{"formula": "Zr3NiPdAuZn3", "sg": "P-6, no. 174", "xc": "r2SCAN", "N(E_F) [per eV per atom]": 0.67}
{"formula": "Mg16TaAl12", "sg": "R3m, no. 160", "xc": "r2SCAN", "N(E_F) [per eV per atom]": 0.39}
{"formula": "Zr6Pt7Ga16", "sg": "Fm-3m, no. 225", "xc": "r2SCAN", "N(E_F) [per eV per atom]": 0.30}
{"formula": "ScMnAu4", "sg": "P4/mmm, no. 123", "xc": "r2SCAN", "N(E_F) [per eV per atom]": 0.35}
{"formula": "Ca2YMgTe4", "sg": "P2/m, no. 10", "xc": "r²SCAN+rVV10", "N(E_F) [per eV per atom]": 0.32}
{"formula": "Zr3NiRhAuZn3", "sg": "P-6", "xc": "r2SCAN", "N(E_F) [per eV per atom]": 0.54}
{"formula": "ScRhPtCu", "sg": "F-43m, no. 216", "xc": "r2SCAN", "N(E_F) [per eV per atom]": 0.49}
{"formula": "1T-PtSe2", "sg": "P-3m1, no. 164", "xc": "r²SCAN+rVV10", "N(E_F) [per eV per atom]": 0.081}
{"formula": "ScNi8In3", "sg": "P3m1, no. 156", "xc": "r2SCAN", "N(E_F) [per eV per atom]": 0.80}
{"formula": "MgNi6Zn6", "sg": "Immm, no. 71", "xc": "r2SCAN", "N(E_F) [per eV per atom]": 0.50}
{"formula": "ZrCoRhIn", "sg": "F-43m, no. 216", "xc": "r2SCAN", "N(E_F) [per eV per atom]": 0.31}
{"formula": "Hf2GaAl6", "sg": "C2/m, no. 12", "xc": "r2SCAN", "N(E_F) [per eV per atom]": 0.28}
{"formula": "Sc2Cu2Zn15", "sg": "R-3m, no. 166", "xc": "r2SCAN", "N(E_F) [per eV per atom]": 0.36}
{"formula": "ZrCrP", "sg": "I4/mmm", "xc": "r2SCAN", "N(E_F) [per eV per atom]": 0.61}
{"formula": "Zr3C2Sb", "sg": "P6_3/mmc, no. 194", "xc": "r2SCAN", "N(E_F) [per eV per atom]": 0.36}
{"formula": "Sc2RhIr", "sg": "Fm-3m, no. 225", "xc": "r2SCAN", "N(E_F) [per eV per atom]": 0.27}
{"formula": "Pd4PtZn5", "sg": "P4/mmm", "xc": "r2SCAN", "N(E_F) [per eV per atom]": 0.20}
{"formula": "Ca8Ni2Zn", "sg": "Cm", "xc": "r2SCAN", "N(E_F) [per eV per atom]": 0.75}
{"formula": "PuIr3B2", "sg": "P6/mmm, no. 191", "xc": "r2SCAN", "N(E_F) [per eV per atom]": 0.32}
{"formula": "Mo2TeSe2S", "sg": "P3m1, no. 156", "xc": "r²SCAN+rVV10", "N(E_F) [per eV per atom]": 0.061}
{"formula": "SmZn2Al2", "sg": "I4/mmm, no. 139", "xc": "r2SCAN", "N(E_F) [per eV per atom]": 0.26}
{"formula": "Ni3Rh7", "sg": "C2/m, no. 12", "xc": "r2SCAN", "N(E_F) [per eV per atom]": 1.09}
{"formula": "VMn2As", "sg": "Fm-3m, no. 225", "xc": "r2SCAN", "N(E_F) [per eV per atom]": 0.89}
{"formula": "RuPtGa2", "sg": "P4/mmm", "xc": "r2SCAN", "N(E_F) [per eV per atom]": 0.24}